crystal; space group; method; result
ZrBr₂Cl; C2/m, No. 12; optB86b-vdW; "volume of the conventional unit cell (Z = 4) 454.4 Å³; volume per atom 28.40 Å³"
Ni₂B; I4/mcm, No. 140; GGA-PBE; "conventional cell volume (12 atoms) 105.6 Å³; volume per atom 8.796 Å³"